Experimentally, AgSbS2 (phase not stated) has a formation enthalpy of -103 kJ/mol (298 K, EMF). PET-OMAD-S (machine-learned potential) predicts that monoclinic silver antimony disulfide in P2/c has a formation energy per atom of -0.19 eV per atom.
r2SCAN+rVV10 predicts that corundum-type V2O3 in R-3c (+1% biaxial strain in the (11-20) plane) has a total magnetic moment per atom of 0.80 μB per atom.
r2SCAN+U predicts that K4CePu3O12 in C2/m has a nearest-neighbour Pu–O distance of 1.97 Å, a nearest-neighbour Ce–O distance of 2.19 Å and a nearest-neighbour K–O distance of 2.98 Å.
r2SCAN+U predicts that trigonal NiPtF₆ in P-31c has a K_0 of 65 GPa.
r2SCAN+rVV10 predicts that ScSi(010) on Rb₂ZnCl₄(001) has a smallest cross-interface atomic separation of 2.66 Å and an interfacial dipole shift of 0.91 eV.
r2SCAN+U gives CsNi2F6 in Fd-3m a formation energy per atom of -2.37 eV per atom.
r2SCAN predicts that orthorhombic Sr₂MgAsP in Cmc2₁ has a r2SCAN gap without SOC of 1.66 eV.
r2SCAN+rVV10 predicts that BiInSn2S5 in Cmc21 has a m*_DOS,h of 3.1 m_e, an effective density of states at the valence band edge at 300 K of 1.4e+20 per cm³ and a VB1–VB2 splitting of 0.00 eV.
r2SCAN with HSE06 band edges predicts that Y on Ga's site in ZnInGaO4 in R3m (in the growth that favours it most) has a formation energy at the VBM for charge state 0 of 1.20 eV.
PBEsol predicts that tetragonal Mn₃Pt₂ in P4/mmm (uniaxially strained by +2% along [100], zero transverse strain) (remark: not the ground state; doubtful) has a nearest-neighbor distance averaged over all atoms of 2.622 Å, a distance from platinum to the closest atom in its first coordination shell of 2.661 Å and a longest Pt–neighbour distance in the first coordination sphere of 2.869 Å.
r2SCAN+rVV10 shifted to the HSE06 gap gives BaGa2Se2S2 in Cccm a refractive index n_a at 589 nm of 2.46, a refractive index n_b at 589 nm of 2.36 and a refractive index n_c at 589 nm of 2.26.
r2SCAN+D3(BJ) predicts that monoclinic diarsenic triselenide in P2₁/c (ε_[001] = -2%, uniaxial) has a lowest zone-center optical phonon frequency (negative if imaginary) of 17.31 1/cm.
r2SCAN predicts that SrFe5As3 in Cmcm has a density of states at the Fermi level of 0.30 per eV per atom.
vdW-DF3-opt1 gives monoclinic AgZnGaS₃ in Cm a theoretical E_gap of 0.65 eV.
r2SCAN predicts that rhombohedral Tl₂PtTe₃O₁₂ in R-3m has a m_e* of 1.10 m_e.
r2SCAN+rVV10 predicts that melt-quenched amorphous aluminum silicon boron oxynitride (Si/(Al+Si+B) = 0.19, B/(Al+Si+B) = 0.11, N/(N+O) = 0.36) (remark: a learned potential made the glass) has a density of 2.917 g/cc, an E-modulus of 164.900 GPa, a mean cationic coordination number ⟨CN⟩ of 4.117, an average bond distance of 1.778 Å and a formation energy relative to the pure elements of -2.375 eV per atom.
r2SCAN gives monoclinic Mg₂Cd₂S₃Se in C2 a m_e* of 0.22 m_e.
r2SCAN predicts that tetragonal Pd₂ZnIn in P4/mmm has an average atomic basin volume of palladium from Bader analysis of 17.6 Å³, an average atomic basin volume of zinc from Bader analysis of 11.6 Å³ and an average atomic basin volume of indium from Bader analysis of 16.0 Å³.
r2SCAN gives tetragonal ScIr₃B in P4/mbm a density of 15.39 g/cc, an energy relative to competing phases of 142 meV per atom, a cohesive energy per atom of 6.97 eV per atom and a DOS at E_F of 0.68 per eV per atom.
HSE06 + SOC predicts that tetragonal indium sesquitelluride in I4₁md has an a-axis Seebeck coefficient α_a (undoped, T = 900 K) of 8 μV/K and an intrinsic Seebeck coefficient along the c axis at 900 K of -451 μV/K.
HSE06 predicts that an indium antisite on the bismuth site in monoclinic Bi₃In₅S₁₂ in C2/m (4i position, fractional coordinates 0.45, 0, 0.29) (remark: further charges may be stable) has a (-2/0) CTL above the VBM of 1.69 eV and a (-2/0) CTL below the CBM of 0.40 eV.
HSE06 + SOC gives hole-type charge carriers in orthorhombic AgBiZnO₄ in Imma a maximum PF/τ at 300 K of 16 ×10¹⁰ W/(m K² s), a maximum PF/τ at 600 K of 21 ×10¹⁰ W/(m K² s) and a maximum PF/τ at 900 K of 21 ×10¹⁰ W/(m K² s).
PBEsol gives the (001) surface of MoInO4 in P21/c (7.3 Å film) (remark: doubtful) a highest spin magnetic moment among all atomic sites of 0.000 μ_B.
r2SCAN predicts that Sc3Rh2Sn in P4/mmm has an ε_2 at 3 eV excluding the intraband (Drude) term of 12 and an ε_2 at 5 eV excluding the intraband (Drude) term of 10.
r2SCAN + SOC gives n-type conduction in orthorhombic barium yttrium oxide in Cmcm a Seebeck coefficient S at T = 300 K and doping concentration 1e+18 cm⁻³ of -441 μV/K, a Seebeck coefficient S at T = 300 K and doping concentration 1e+19 cm⁻³ of -248 μV/K and a Seebeck coefficient S at T = 300 K and doping concentration 1e+20 cm⁻³ of -89 μV/K.
r2SCAN+rVV10 gives AlSeCl7 in P1 a VB1–VB2 splitting of 0.02 eV.
r2SCAN gives Ti6As2O in C2/m a Ti-3d N(E_F) per eV per Ti atom of 0.88, an As-4s N(E_F) per eV per As atom of 0.008, an As-4p N(E_F) per eV per As atom of 0.051 and an O-2p N(E_F) per eV per O atom of 0.048.
r2SCAN with HSE06 band edges predicts that a native nitrogen interstitial in monoclinic Sr₂NbN₃ in C2/c (growth conditions giving the lowest defect formation energy) (remark: further charges may be stable) has a formation energy at the VBM for charge state -3 of 10.39 eV.
r2SCAN with HSE06 band edges predicts that substitutional chlorine on the sulfur site in orthorhombic iridium disulphide in Pnma (Wyckoff 4c, x = 0.49, y = 0.25, z = 0.72, in the chemical potential limit that most favors the defect) (remark: further charges may be stable) has a midgap formation energy of 0.85 eV.
r2SCAN predicts that orthorhombic Cs₂TlTaO₄ in Imm2 has a theoretical minimum direct band gap of 4.45 eV and a theoretical band gap in the presence of spin-orbit coupling of 3.94 eV.
r2SCAN predicts that BaZn2 in C2/m has a V_zz(Ba) of -4.15 ×10²¹ V/m², an EFG asymmetry (Ba) of 0.26, an abs(C_Q) for Ba of 23.7 MHz and a highest pure quadrupole resonance frequency of barium of 12.0 MHz.
r2SCAN gives tetragonal Pd₆AgZn in P4/mmm an average atomic basin volume of palladium from Bader analysis of 15.6 Å³, an average atomic basin volume of silver from Bader analysis of 14.9 Å³ and an average atomic basin volume of zinc from Bader analysis of 11.1 Å³.